Computed values

We ran r2SCAN meta-GGA on tetragonal sodium iron arsenide (P4/nmm) and found that its volume of the conventional unit cell is 113.2 Å³ and its number of atoms in the cell is 6.
We ran r2SCAN+rVV10 on orthorhombic lead iodide (Pnnm) and found that its volume of the conventional unit cell is 262.1 Å³ and its number of atoms in the cell is 6.
We ran r2SCAN meta-GGA on rhombohedral CaMn$_{3}$O$_{6}$ (R3) and found that its volume of the conventional unit cell (hexagonal axes) is 319.5 Å³ and its number of formula units Z is 3.
We ran r2SCAN meta-GGA on TiMnGe2 (Pbam) and found that its volume of the conventional unit cell is 710.9 Å³ and its number of formula units Z is 12.
When body-centered cubic tantalum is calculated with SevenNet-0 (machine-learned potential), the volume of the conventional unit cell is 36.61 Å³ and the number of atoms in the cell is 2.
We ran r2SCAN meta-GGA on monoclinic CaB$_{8}$O$_{11}$(OH)$_{4}$ (P2$_{1}$) and found that its volume of the conventional unit cell is 575.7 Å³ and its number of formula units Z is 2.
We ran r2SCAN+D3(BJ) on monoclinic C$_{5}$H$_{13}$Cl$_{3}$N$_{2}$Zn (P2$_{1}$) and found that its volume of the conventional unit cell is 512.1 Å³ and its number of atoms in the cell is 48.
We ran DFT (PBE) on TaVO5 (P2/m) and found that its volume of the conventional unit cell (14 atoms) is 221.7 Å³.
When monoclinic RbUF$_{5}$ (P2$_{1}$/c) is calculated with r2SCAN+U, the volume of the conventional unit cell (Z = 8) is 917.8 Å³.
When Sr3Ti2NbO9 (P4/mmm) is calculated with DFT-LDA, the volume of the conventional unit cell (15 atoms) is 178.7 Å³.
We ran DFT (PBEsol) on MgSc2GeO6 (R-3) and found that its volume of the conventional unit cell (hexagonal axes) is 319.1 Å³ and its number of atoms in the cell is 30.
We ran r2SCAN meta-GGA on monoclinic VRu$_{3}$ (P2$_{1}$/m) and found that its volume of the conventional unit cell is 108.2 Å³ and its number of formula units Z is 2.